DFT-r2SCAN run on ordered Mg0.5Hg0.5O (space group R-3m), +2.4% uniaxial deformation along [0001] (remark: doubtful: two programs disagree under PBEsol) finished: minimum distance from O to its nearest neighbors = 2.019 Å